{"compound": "lithium formate monohydrate (CH₃LiO₃)", "method": "r²SCAN+rVV10", "highest phonon frequency [cm-1]": 3494, "highest longitudinal phonon frequency at gamma [cm-1]": 3494, "mean phonon frequency [cm-1]": 959, "Debye temperature of the mean phonon frequency [K]": 1840, "widest phonon gap [cm-1]": 1253, "zero point energy [meV/atom]": 178.4}
{"compound": "cubic Cs₂NaAlF₆", "method": "HSE06+BSE", "binding energy of the lowest direct exciton [eV]": 1.347, "refractive index at 589 nm with excitons": 1.555}
{"compound": "rhombohedral GaIn₆Sb₂As₅", "space_group": "#160", "method": "PET-OMat-S (machine-learned potential)", "shear modulus (Hill average) [GPa]": 21.59, "Young's modulus (Hill average) [GPa]": 55.79, "elastic constant C11 [GPa]": 75.83, "elastic constant C12 [GPa]": 30.46, "elastic constant C13 [GPa]": 25.71, "elastic constant C33 [GPa]": 86.83}
{"compound": "TiCu3Al2", "space_group": "P63/mmc", "method": "r²SCAN", "bulk modulus [GPa]": 139}
{"compound": "CaSn electrode on amorphous SiO₂", "method": "r²SCAN", "remark": "a learned potential made the glass", "effective work function [eV]": 3.14, "work function of the parted electrode [eV]": 2.63, "unrelaxed work of separation [J/m²]": 1.68}
{"compound": "rhombohedral ordered Mg₁.₅Zn₃.₅Cu", "space_group": "#166", "method": "r²SCAN", "mean Bader charge (Mg) [e]": 1.56, "mean Bader charge (Cu) [e]": -0.52, "mean Bader charge (Zn) [e]": -0.52}
{"compound": "monoclinic MgAl₂SiN₄", "space_group": "#4", "method": "r²SCAN", "static permittivity": 8}
{"compound": "tetragonal Fr₅AgO₂Se", "space_group": "#123", "method": "r²SCAN+rVV10", "electrons per atom (filled shells, Ag 4d)": 9.6, "band centre from the valence band top (filled shells, Ag 4d) [eV]": -3.76, "electrons per atom (filled shells, O 2p)": 5.3, "band centre from the valence band top (filled shells, O 2p) [eV]": -1.46, "electrons per atom (filled shells, Se 4p)": 5.3, "band centre from the valence band top (filled shells, Se 4p) [eV]": -1.02}